Computed values

With LAK, we obtain for the aluminum bismuth telluride Al3BiTe2 in I4/mmm a mean density of states in a window of roughly ±0.2 eV centred on E_F of 0.316 states/eV per atom.

Calculations on the sodium mercury arsenide Na4HgAs2 in R-3m with r2SCAN+rVV10 yield a specific heat at constant volume at 298 K of 0.380 J/g·K.

Calculations on Sc3MgPt4 in P4/mmm with DFT-r2SCAN yield a ρλ figure of merit along the worst transport axis of 8.88 ×10⁻¹⁶ Ω m².

Calculations on antisite zinc on the indium sublattice (ZnIn) in zinc indium aluminum oxide ZnInAlO4 in Cmcm (at the chemical potential limit most favorable to the defect) with r2SCAN with HSE06 band edges (remark: further charges may be stable) yield a formation energy (E_F = E_g/2) of 1.07 eV.

Calculations on ZrAs2O7 in P2_1/c with DFT-r2SCAN yield a B/G of 0.64, a speed of longitudinal sound waves of 3.71 km/s, a S-wave velocity V_S of 2.64 km/s, an average elastic wave velocity v_m of 2.86 km/s, a Debye temperature of 338 K and a glass limit of κ_lat of 0.79 W m⁻¹ K⁻¹.

Calculations on MgCu2Zn intermetallic in P4/mmm with DFT-r2SCAN yield a λ_dip (reflectance) of 560 nm and a R at the reflectance dip of 41 %.

With r2SCAN + SOC, we obtain for Rb3Ca2F7 in I4/mmm a SOC-induced valence-band spin splitting of 0.00 meV, a k-linear spin-splitting coefficient of the valence band of 0.00 eV Å, a conduction-electron spin splitting of 0.00 meV and a spin-splitting coefficient α for conduction electrons of 0.00 eV Å.

With r2SCAN+SOC, we obtain for the hafnium zirconium nitride HfZr5N5 in C2/m a ΔH_f of -1.79 eV atom⁻¹.

With r2SCAN+rVV10, we obtain for CsDyGeI6 in P312 a 11 component of the elastic stiffness tensor in Voigt notation of 23.1 GPa, a 12 component of the elastic stiffness tensor in Voigt notation of 11.8 GPa, a 13 component of the elastic stiffness tensor in Voigt notation of 10.1 GPa, a 33 component of the elastic stiffness tensor in Voigt notation of 8.8 GPa, a 44 component of the elastic stiffness tensor in Voigt notation of 5.6 GPa and a 15 component of the elastic stiffness tensor in Voigt notation of 3.2 GPa.

With DFT-r2SCAN, we obtain for the tantalum niobium germanide TaNbGe4 in C2/m a computed E_g (with SOC) of 0.00 eV.

With DFT-r2SCAN, we obtain for FeRh4CuIn2 intermetallic in P4/mmm a V_zz at the Fe nucleus of -0.66 ×10²¹ V/m², a Fe quadrupolar asymmetry parameter η_Q of 0.00, a V_zz at the Rh nucleus of -1.76 ×10²¹ V/m², a Rh quadrupolar asymmetry parameter η_Q of 0.76 and a V_zz at the Cu nucleus of 0.00 ×10²¹ V/m².

With r2SCAN and r2SCAN+rVV10, we obtain for the magnesium zinc tin selenide MgZnSnSe4 in I-4 (remark: signs depend on the cell's orientation) an ionic part of the EO coefficient r41 of -1.04 pm/V, an ionic part of the EO coefficient r63 of -0.11 pm/V, an ionic part of the EO coefficient r51 of 0.41 pm/V and an ionic part of the EO coefficient r13 of 0.28 pm/V.

With DFT-r2SCAN, we obtain for MgAu3Al2 intermetallic in P4/mmm an Au 5d PDOS at E_F (states/eV/Au atom) of 0.069 and an Al 3p PDOS at E_F (states/eV/Al atom) of 0.24.

Calculations on the cesium calcium vanadium bromide Cs2CaVBr6 in R-3m with r2SCAN+U+rVV10 yield an energy above the ground-state hull of 21 meV/atom and a crystallographic density D_x of 4.16 g/cm3.

With DFT-r2SCAN, we obtain for EuSc3(BO3)4 in C2/c a hole effective mass along the b axis of 2.1 mₑ, a hole band mass in a direction inclined at 2° to [100] of 5.8 mₑ and a m* of holes at 2° from the normal to (001) of 11 mₑ.

Calculations on the silver lead uranium sulfide AgPb2US5 in Cmc2_1 with r2SCAN+rVV10 yield a hole effective mass along the a axis of 1.3 mₑ, a hole mass parallel to the c-axis of 1.4 mₑ and a hole effective mass along the b axis of 13 mₑ.

With r2SCAN+rVV10 with HSE06 band edges, we obtain for hydrogen at an interstitial site (H_i) in barium magnesium telluride BaMgTe2 in Pnma (at the chemical potential limit most favorable to the defect) a formation energy (E_F = E_g/2) of 1.47 eV.

With DFT-r2SCAN, we obtain for the lithium lanthanum germanide Li4La3Ge4 in Immm a V_zz at the Li nucleus of 0.04 ×10²¹ V/m², a Li quadrupolar asymmetry parameter η_Q of 0.68, a Li NQCC (absolute value) of 0.041 MHz and a Li NQR frequency ν_NQR (highest line) of 0.022 MHz.

With MACE-MPA-0 (machine-learned potential), we obtain for the sodium yttrium scandium telluride Na2YScTe4 in P2/m a ΔH_f of -1.28 eV atom⁻¹.

With r2SCAN shifted to the HSE06 gap, we obtain for Co2Sn3S3 in R-3 a refractive index n (λ → ∞) of 3.90, an optical permittivity ε_opt of 15.2, a real part of the complex refractive index at 589 nm of 5.10, a Δn (long-wavelength limit) of 0.093, a birefringence at a wavelength of 589 nm of 0.358 and an E_onset (direct absorption, α = 1/μm) of 1.30 eV.

With r2SCAN + SOC, we obtain for FeCoRh intermetallic in I4mm a MAE per unit volume of -1.04 MJ/m³, a magnetic anisotropy energy (MAE) of -0.12 meV per magnetic atom and a spin magnetization of 1.86 T.

With SevenNet-l3i5 (machine-learned potential), we obtain for the gold indium tin antimonide Au4In3Sn2Sb in P3m1 (remark: without LO-TO splitting) a highest optical phonon frequency at Γ of 118 cm-1.

Calculations on Cr3Si-type Zr3Hg with RPBE (remark: −2.24 eV and −1.82 eV on other faces) yield a ΔE_ads(OH) at the RPBE level of -2.078 eV.

Calculations on the iridium indium boride Ir2In2B in Immm with HSE12 yield a cell volume per atom of 15.7 Å³ per atom.